DFT results

With HSE06, we obtain for I6 Ir1 V1 (P$\bar{3}$1m, #162) a theoretical VBM–CBM gap of 1.74 eV.
Calculations on Ni1 Si4 Zr1 (R$\bar{3}$m, #166) (using the TiNiSi$_4$ cell parameters) with HSE06 yield a theoretical VBM–CBM gap of 0.00 eV.
With r2SCAN with HSE06 band edges, we obtain for a N-for-S substitution in olivine-type Mg$_2$SnS$_4$ (4c site at fractional coordinates (0.41, 0.25, 0.3), growth optimized for forming this defect) a ΔE$_f$(q = +3) with the Fermi energy at the VBM of 1.73 eV, a ΔE$_f$(q = +2) with the Fermi energy at the VBM of 2.93 eV, a ΔE$_f$(q = +1) with the Fermi energy at the VBM of 3.46 eV, a ΔE$_f$(q = 0) with the Fermi energy at the VBM of 3.53 eV and a ΔE$_f$(q = -1) with the Fermi energy at the VBM of 4.38 eV.
With r2SCAN, we obtain for Fe8 La3 Mg1 (R3m, #160) a magnetization M of 1.43 μ_B/atom.
With HSE06, we obtain for Fe1 O4 Se1 (Cmcm, #63) an ε$_{inf}$ of 3.27, an index of refraction (n) of 1.81, a birefringence δ of 0.046, a below-bandgap Fresnel reflectance of 0.083 and an optical polarizability of 7.78 Å³ per formula unit.
With RPA+ on r2SCAN's orbitals, we obtain for interstitial Na diffusion in 3C-SiC (1+ charge state) (remark: this method missed its lab check) an activation energy for 3D migration of 2.01 eV.
Calculations on conduction electrons in Dy1 In1 Mg1 (P$\bar{6}$2m, #189) with HSE06 yield a (S²σ/τ)_max at T = 300 K of 1.3 ×10¹⁰ W/(m K² s), a (S²σ/τ)_max at T = 600 K of 5.2 ×10¹⁰ W/(m K² s) and a (S²σ/τ)_max at T = 900 K of 11 ×10¹⁰ W/(m K² s).
Calculations on C2H7CmO8S (P-1) with r2SCAN+rVV10 yield a mean Bader volume per curium atom of 16.2 Å³, a Bader volume averaged over H sites of 3.2 Å³, a Bader volume averaged over C sites of 7.5 Å³, a Bader volume averaged over O sites of 14.9 Å³ and a Bader volume averaged over S sites of 3.4 Å³.
Calculations on amorphous Ge$_{18}$Te$_{27}$Se$_{29}$S$_{26}$ (at.%) with r2SCAN+rVV10 (remark: a learned potential made the glass) yield a density ρ of 4.205 g/cc, an elastic modulus of 15.688 GPa, a mean coordination number ⟨r⟩ of 2.390, an average bond length of 2.416 angstrom and an energy of formation from the elements of -0.086 eV/atom.
With r2SCAN, we obtain for Mo4 O15 Pr2 (P$\bar{1}$, #2) a heat of formation of -2.57 eV/atom.
Calculations on F6 Li1 Mn1 Tl2 (I4/mmm, #139) with HSE06 yield a theoretical minimum direct band gap of 3.04 eV and a theoretical SOC-corrected band gap of 3.04 eV.
With r2SCAN+rVV10, we obtain for a neutral P vacancy in Cs3BP2 (C2/c) (P-rich) an E$_{form}$ of 3.79 eV.